[HSE] Ni3Pd (Pm-3m, #221), on the lattice of Ni3Fe: lowest optical phonon at the zone centre (negative if imaginary) = 180.0 cm⁻¹
[GGA-PBEsol] NiAs-type SnCu, +1.5% shear strain between [0001] and [11-20]: lowest optical phonon at the zone centre (negative if imaginary) = 111.7 cm⁻¹
[HSE] Ti6O (P-31m), +2% biaxial strain in the (11-20) plane, other dimensions held: lowest optical phonon at the zone centre (negative if imaginary) = 167.3 cm⁻¹
[PET-OMat-S (machine-learned potential)] Ag2SiTe3 (Cmc21, #36): lowest optical phonon at the zone centre (negative if imaginary) = 20.35 cm⁻¹, mean lattice thermal conductivity at 300 K = 0.498 W/(m K), mean lattice thermal conductivity at 300 K with a single isotope of each element = 0.500 W/(m K)
[PET-OMat-S (machine-learned potential)] Sc4Au3In (R-3m), +1% biaxial strain in the (10-10) plane: lowest optical phonon at the zone centre (negative if imaginary) = 17.33 cm⁻¹
[r²SCAN] Hf3SnO8 (I-42m, #121), +2.4% biaxial strain in the (001) plane: lowest optical phonon at the zone centre (negative if imaginary) = 39.47 cm⁻¹, mean electronic relative permittivity = 4.732, long-wavelength refractive index (mean over directions) = 2.175, birefringence (extraordinary less ordinary index) = -0.126
[GGA-PBEsol] Pt3Ni2Ag (P4/mmm, #123): lowest optical phonon at the zone centre (negative if imaginary) = 61.75 cm⁻¹
[r²SCAN] Zr3Mg2 (R-3m): lowest optical phonon at the zone centre (negative if imaginary) = 93.26 cm⁻¹
[GGA-PBEsol] YRhNiB2C (I-4m2): lowest optical phonon at the zone centre (negative if imaginary) = 120.2 cm⁻¹, resistivity from phonons at 300 K (in the basal plane) = 14.81 μΩ cm, resistivity from phonons at 300 K (along c) = 13.50 μΩ cm, electron-phonon coupling constant λ = 0.206, electrons' mean free path at 300 K = 15.72 nm
[PET-OMat-S (machine-learned potential)] Y6Co4NiPd (I4/mmm, #139), -1.2% uniaxial strain along [100]: lowest optical phonon at the zone centre (negative if imaginary) = 63.27 cm⁻¹
[PET-MAD-S 1.6 (machine-learned potential)] Zr5W (C2/m, #12): lowest optical phonon at the zone centre (negative if imaginary) = 55.05 cm⁻¹
[r²SCAN] Sr3Ca3SnS8 (R-3m), +1.5% uniaxial strain along [11-20]: lowest optical phonon at the zone centre (negative if imaginary) = 74.54 cm⁻¹, mean electronic relative permittivity = 4.495, long-wavelength refractive index (mean over directions) = 2.120